First-principles data

formula; symmetry; functional; result
Y2VO5; C2/c; HSE; "elastic modulus E at the HSE06 level 128 GPa; elastic shear modulus 50.7 GPa; incompressibility 90 GPa; minimum shear modulus 27.2 GPa"
Ce1 Cs2 S3; Cmcm; r2SCAN+rVV10 shifted to the HSE06 gap; "refractive index in the long-wavelength limit 2.11; high-frequency dielectric constant 4.45; n(589 nm) 2.41; long-wavelength refractive-index anisotropy 0.147; Δn(589 nm) 0.353; photon energy at which the direct absorption coefficient reaches 1 μm⁻¹ 2.32 eV"